Q: What does r²SCAN give for Y2Pd12Sn7 in P-3?
A: The mean Bader charge (Y) is 1.73 e, the mean Bader charge (Pd) is -0.54 e and the mean Bader charge (Sn) is 0.43 e.

Q: What does r²SCAN+rVV10 give for BaSrMgS3 in Pnma?
A: The quadrupole coupling size (Sr) is 22.6 MHz, the highest NQR line (Sr) is 3.47 MHz, the field gradient Vzz (Mg) is 0.47 ×10²¹ V/m², the field gradient's asymmetry (Mg) is 0.09, the quadrupole coupling size (Mg) is 2.26 MHz and the highest NQR line (Mg) is 0.677 MHz.

Task: estimate the r²SCAN+rVV10 result for Ba6BiSb2P in P21/c.
Answer: mean electron effective mass 0.29 m_e

Q: What does r²SCAN+rVV10 give for Nb6TeSe2 in C2/m?
A: The resistivity times mean free path along worst axis is 42.1 ×10⁻¹⁶ Ω m².

Task: estimate the r²SCAN result for SrMgZnSn2 in I-4m2.
Answer: states at Fermi level with spin-orbit coupling 0.27 per eV per atom

Q: What does r²SCAN give for Pt2SnSb3 in Pm?
A: The unscreened plasma energy of free electrons is 3.83 eV, the least unscreened plasma energy over polarisations is 2.50 eV, the lowest plasmon is 16.64 eV, the sunlight absorbed by an opaque piece is 46 %, the daylight through a 10 nm film is 17 % and the width of hyperbolic range is 0.00 eV.

Task: estimate the r²SCAN+U result for CaMn2O4 in Pbcm.
Answer: energy above hull 0.0 meV/atom and density 4.64 g/cm³
As measured, it has a density of 4.64 g/cm³ (marokite, measured specific gravity).

Q: What does HSE06 give for MgZnSn in F-43m?
A: The density of states within about 0.2 eV of the Fermi level is 0.192 states/eV per atom and the mean Fermi velocity is 9.593 10⁵ m/s.